Calculated properties

| Compound | Symmetry | Method | Formation energy [eV per atom] | experiment |
|---|---|---|---|---|
| LBO (LiB3O5) | Pna21 | DFT (PBEsol) | -2.5 | formation enthalpy -1113.7 kcal/mol for Li2B6O10 (polycrystal, 298 K, solution calorimetry) |
| Ti2TaN2 | R-3m | DFT (r2SCAN) | -1.3 | - |